Calculated properties

1. Cl8H2RbSb (space group P-1): r2SCAN+rVV10 abs(C_Q) for Sb 29.4 MHz, highest-frequency Sb NQR line 8.15 MHz, principal component of the electric field gradient at the hydrogen site 2.22 ×10²¹ V/m², asymmetry parameter of the electric field gradient at H 0.01, abs(C_Q) for H 0.153 MHz, highest-frequency H NQR line 0.116 MHz
2. BrF2Na (space group R-3m): derived from G₀W₀@HSE06 E_g(G0W0) − E_g(HSE06) 2.96 eV
3. Al2Ir2MnNi2Ti (space group P-4m2): r2SCAN+SOC magnetocrystalline anisotropy constant -0.12 MJ/m³, magnetocrystalline anisotropy (MCA) -0.027 meV per magnetic atom, spin magnetisation 0.53 T
4. As2CoO6 (space group P-31m): GW (G₀W₀@r2SCAN) computed E_g (direct) 3.92 eV, computed band gap including spin-orbit coupling 3.90 eV, Z_VBM 0.69, QP renormalization factor Z_CBM 0.77
5. InSn3Y4 (space group Pmm2): r2SCAN meta-GGA principal component of the electric field gradient at the indium site -10.7 ×10²¹ V/m², asymmetry parameter of the electric field gradient at In 0.53, abs(C_Q) for In 200 MHz, highest-frequency In NQR line 32.6 MHz
6. C6O3N6 (space group P21): r2SCAN+D4 lattice energy 105.2 kJ/mol
7. CoCu2O3 (space group Pmmn): r2SCAN+U total magnetic moment per atom 0.00 μB/atom
8. LaIrPF (space group P4/nmm): r2SCAN meta-GGA principal component of the electric field gradient at the fluorine site 1.55 ×10²¹ V/m², asymmetry parameter of the electric field gradient at F 0.00
9. Ge3MgNi (space group Cmmm): r2SCAN meta-GGA CIE L* 78, a* (CIELAB colour) 2, colour coordinate b* 0.00, chroma in the CIE L*a*b* colour space 2
10. Bi24O41V2 (space group P222): r2SCAN meta-GGA theoretical density 8.81 g cm⁻³, formation energy ΔE_cp relative to the most competing phases -9 meV per atom, cohesive energy (E_coh) 4.14 eV per atom
11. LiBaAlP2 (space group C2/m): r2SCAN shifted to the HSE06 gap zero-frequency electronic refractive index 2.79, clamped-ion dielectric permittivity ε(∞) 7.79, real part of the complex refractive index at 589 nm 3.16, static electronic birefringence 0.127, optical birefringence at 589 nm 0.233, energy at which direct absorption first reaches 1 per micrometre 2.13 eV
12. CsNa3P4O12·4H2O (space group Imm2): r2SCAN meta-GGA (remark: signs depend on the cell's orientation) clamped-ion electro-optic coefficient r13 -0.48 pm/V, clamped-ion electro-optic coefficient r42 0.32 pm/V, clamped-ion electro-optic coefficient r51 -0.49 pm/V, clamped-ion electro-optic coefficient r23 0.31 pm/V, clamped-ion electro-optic coefficient r33 -0.08 pm/V
13. AsHMgSr (space group P4/nmm): r2SCAN meta-GGA principal component of the electric field gradient at the hydrogen site -0.06 ×10²¹ V/m², asymmetry parameter of the electric field gradient at H 0.00, abs(C_Q) for H 0.0041 MHz, highest-frequency H NQR line 0.0031 MHz
14. Hf3TiO8 (space group P-1), neutral Ti vacancy, Ti-rich: r2SCAN meta-GGA total moment difference (final − initial) 0.0 μB
15. HfMoNiTi (space group F-43m), neutral Ni-on-Ti antisite, 32-atom supercell: HSE06 hybrid DFT DOS near E_F (about ±0.4 eV) 0.511 states/eV per atom
16. AgAlGe2O6 (space group C2/c): r2SCAN meta-GGA electron–LO-phonon coupling constant α_e 2.20, e⁻ polaron binding energy 113 meV, effective mass of the electron polaron 0.63 m0, dimensionless Fröhlich hole–phonon coupling constant 6.80, average LO phonon energy 50 meV
17. LiPaPdTe3 (space group P21/m): HSE06 hybrid DFT computed E_g (direct) 0.95 eV, computed band gap including spin-orbit coupling 0.53 eV, computed minimum direct band gap with spin-orbit coupling 0.89 eV
18. 2H-S2W, As at the S position, in the growth regime where the defect forms most readily: r2SCAN+rVV10 with HSE06 band edges E_f(q = 0, E_F = E_VBM) 0.91 eV, E_f(q = -1, E_F = E_VBM) 1.00 eV
19. Na2Ni3O5 (space group C2/m): r2SCAN+U cell volume per atom 9.8 Å^3/atom
20. Cu4InSn3Sr2 (space group P-4m2): r2SCAN meta-GGA ε′(633 nm) -7.4, ε″(633 nm) 13
21. zinc-blende InP (space group F-43m), holes: HSE06+SOC Seebeck coefficient (1e+18 cm⁻³ doping, 900 K) 676 μV/K, Seebeck coefficient (1e+19 cm⁻³ doping, 900 K) 478 μV/K, Seebeck coefficient (1e+20 cm⁻³ doping, 900 K) 285 μV/K, Seebeck coefficient (1e+21 cm⁻³ doping, 900 K) 118 μV/K
22. CaClFeO2 (space group C2/m): r2SCAN+U energy offset ΔE to the next same-spin valence band 0.38 eV
23. CdZn4Se5 (space group I-4m2), electrons: r2SCAN+SOC Seebeck coefficient (1e+18 cm⁻³ doping, 600 K) -317 μV/K, Seebeck coefficient (1e+19 cm⁻³ doping, 600 K) -141 μV/K, Seebeck coefficient (1e+20 cm⁻³ doping, 600 K) -42 μV/K
24. Ba2O9P2V (space group C2/c), calculated at 300 K: r2SCAN+U frequency at which the normalised accumulated lattice thermal conductivity for 100 nm crystallites reaches 50% 59 1/cm, frequency at which the normalised accumulated lattice thermal conductivity for 100 nm crystallites reaches 90% 431 1/cm
25. In0.625Al0.1875Ga0.1875P/Ga0.375In0.625P heterostructure, pseudomorphic on Ga0.375In0.625P(001): HSE06+SOC CBM of the second layer relative to the first layer -0.169 eV, VBM of the first layer relative to the second layer -0.114 eV, computed band gap E_g of the first layer 1.997 eV, computed band gap E_g of the second layer 1.714 eV
26. Bi2F2O9Rb2Se3 (space group Cm), F vacancy: r2SCAN with HSE06 band edges (remark: further charges may be stable) emission FWHM at 300 K for hole capture in charge state -1 0.63 eV
27. CdK2MgSb2 (space group P-4m2): r2SCAN+rVV10 3p orbital population per K atom (occupied states) 6.0, barycentre of the filled part of the K 3p band referenced to the valence band edge E_v -14.75 eV, 4d orbital population per Cd atom (occupied states) 10, barycentre of the filled part of the Cd 4d band referenced to the valence band edge E_v -8.84 eV, 5s orbital population per Sb atom (occupied states) 1.8, barycentre of the filled part of the Sb 5s band referenced to the valence band edge E_v -8.76 eV
28. Ge3N4 (space group P31c), Al at the Ge position, 6c (0.09, 0.83, 0.3): r2SCAN with HSE06 band edges acceptor level (0/-1) above E_v 0.92 eV, acceptor level (0/-1) below E_c 2.88 eV
29. Ag2S2SnTe (space group Imm2), Fe at the Sn position, in the growth regime where the defect forms most readily: r2SCAN+rVV10 with HSE06 band edges (remark: further charges may be stable) E_f(q = +1, E_F = E_VBM) 1.06 eV, E_f(q = 0, E_F = E_VBM) 1.20 eV, E_f(q = -1, E_F = E_VBM) 1.29 eV, E_f(q = -2, E_F = E_VBM) 2.55 eV
30. MgMn3SeTe3 (space group C2), lattice parameters set to MgMn3STe3 values: r2SCAN meta-GGA total magnetic moment per atom 0.00 μB/atom
31. C12H12Cl2CoN2 (space group P-1): r2SCAN+rVV10 shifted to the HSE06 gap refractive index for 589 nm light polarised at an angle of 42° to the a-axis 1.63, RI at 589 nm (31° from the c axis) 1.77, n (λ = 589 nm, E at 49° to b) 1.81
32. La3MoN5 (space group I4/mcm), p-type transport: r2SCAN+SOC (remark: The undoped crystal's own electrons and holes change the coefficient by 10 μV/K or more up to 10¹⁹ per cm³ at 900 K, and the second set's often at heavier doping and lower temperature too. Those values hang on the gap, and on giving electrons and holes the same relaxation time. r2SCAN usually makes a gap too narrow. HSE06 gives these bands a gap of 1.48 eV) Seebeck coefficient (1e+18 cm⁻³ doping, 300 K) 647 μV/K, Seebeck coefficient (1e+19 cm⁻³ doping, 300 K) 450 μV/K, Seebeck coefficient (1e+20 cm⁻³ doping, 300 K) 259 μV/K, Seebeck coefficient (1e+21 cm⁻³ doping, 300 K) 101 μV/K